Computed values

compound; symmetry; theory; result
Sr-Ca-Sn compound SrCaSn; P-62m; GAM; "cell volume 341.7 Å³; number of formula units Z 3; volume per atom 37.96 Å³"
alpha-Al2O3; R-3c; r²SCAN+rVV10; "cell volume (hexagonal axes) 253.2 Å³; number of formula units Z 6"
MgCdHg2Se4 (magnesium cadmium mercury selenide); Fmm2; DFT (r2SCAN); "cell volume 913.7 Å³; number of atoms in the cell 32"
Ca-Cu-Au compound CaCu2Au3; P6/mmm; PET-OMAD-S (machine-learned potential); "cell volume (6 atoms) 107.9 Å³; volume per atom 17.99 Å³"
LiTlZnSe2; C2/m; hybrid DFT (HSE06); "cell volume 492.3 Å³; number of formula units Z 4; volume per atom 24.61 Å³"
Mo2HfSe2Te4; P3m1; r²SCAN+rVV10; "cell volume 235.7 Å³; number of atoms in the cell 9; volume per atom 26.19 Å³"
Ti4Ge2SnPb; P2/m; HSE12; cell volume (8 atoms) 154.7 Å³
Ti6Ru5Ir; Immm; MACE-MPA-0 (machine-learned potential); cell volume (Z = 2) 350.5 Å³
Pt-Cu compound Pt7Cu; Fm-3m; DFT-PBE; "cell volume 485.1 Å³; number of formula units Z 4"
W3TaSe6Te2; P-6m2; rev-vdW-DF2; "cell volume 262.7 Å³; number of formula units Z 1"
In2Mg4AsPN8; Pm; DFT-PBEsol; "cell volume 197.7 Å³; number of atoms in the cell 16; volume per atom 12.36 Å³"
Zr3Re10N20; Pmma; DFT (r2SCAN); "cell volume 759.7 Å³; number of formula units Z 2"